DFT-r2SCAN run on Ti4CdAg (space group #59) finished: conventional cell volume (Z = 2) = 211.3 Å³
PBE+D3(BJ) run on Ga2SeS (space group #186) finished: conventional cell volume = 185.4 Å³, number of formula units Z = 2
r²SCAN+U run on Mg5Fe6O11 (space group #5) finished: conventional cell volume (Z = 2) = 434.3 Å³
SevenNet-l3i5 (machine-learned potential) run on PtRu6CuAl8 (space group Pmmm) finished: conventional cell volume = 219.7 Å³, number of atoms in the cell = 16
DFT-r2SCAN run on K2PbBr6 (space group #87) finished: conventional cell volume (18 atoms) = 614.2 Å³, volume per atom = 34.12 Å³
SG4 run on AgAuGa2Se4 (space group #82) finished: conventional cell volume = 386.2 Å³, number of formula units Z = 2
optPBE-vdW run on K2Li4PSb (space group Pmm2) finished: conventional cell volume = 198.3 Å³, number of formula units Z = 1
DFT-r2SCAN run on HfZr2N2 (space group #164) finished: conventional cell volume (Z = 1) = 71.40 Å³
MACE-MPA-0 (machine-learned potential) run on MgZn4CdO6 (space group P3m1) finished: conventional cell volume = 156.7 Å³, number of atoms in the cell = 12, volume per atom = 13.05 Å³
DFT-r2SCAN run on PdPt2AuO6 (space group Cmmm) finished: conventional cell volume (Z = 2) = 235.2 Å³, volume per atom = 11.76 Å³
DFT-r2SCAN run on Mg3In2S6 (space group R3) finished: conventional cell volume (hexagonal axes) = 818.4 Å³, number of atoms in the cell = 33
DFT-r2SCAN run on TaMoPt6 (space group #25) finished: conventional cell volume = 123.1 Å³, number of formula units Z = 1
PBEsol+D3 run on In4Se3S (space group #12) finished: conventional cell volume = 894.2 Å³, number of formula units Z = 4
DFT-PBE run on C15 ScAl2 (space group Fd-3m) finished: conventional cell volume = 436.9 Å³, number of atoms in the cell = 24
B3LYP run on Cs2InBr5 (space group #123) finished: conventional cell volume = 367.3 Å³, number of atoms in the cell = 8, volume per atom = 45.92 Å³
PET-OMat-S (machine-learned potential) run on P2WO8 (space group #58) finished: conventional cell volume (22 atoms) = 310.3 Å³
r²SCAN+rVV10 run on InGeSe3 (space group #148) finished: conventional cell volume (hexagonal axes, Z = 6) = 765.6 Å³
DFT (LDA) run on Rb2Na2TiTe4 (space group #21) finished: conventional cell volume = 657.1 Å³, number of atoms in the cell = 18
r²SCAN+rVV10 run on CuAlSnF7 (space group P1) finished: conventional cell volume (Z = 12) = 1451 Å³, volume per atom = 12.09 Å³
r²SCAN+rVV10 run on c-In2O3 finished: conventional cell volume = 1039 Å³, number of atoms in the cell = 80
optB86b-vdW run on Zr3AuAl3Si2 (space group #189) finished: conventional cell volume = 156.0 Å³, number of atoms in the cell = 9
rVV10 run on Cd2SePo (space group #122) finished: conventional cell volume (Z = 4) = 554.2 Å³
r²SCAN+rVV10 run on La2SnTe (space group #123) finished: conventional cell volume (Z = 1) = 138.3 Å³
DFT-PBEsol run on Li2MoO4 (space group Fd-3m) finished: conventional cell volume = 592.5 Å³, number of formula units Z = 8